Calculated properties

formula; space group; theory; electron mobility from full matrix elements [cm²/(V s)]; hole mobility from full matrix elements [cm²/(V s)]
Cs2BaBr4; I-42d; full matrix elements in PBEsol, on HSE06's bands; 28; 1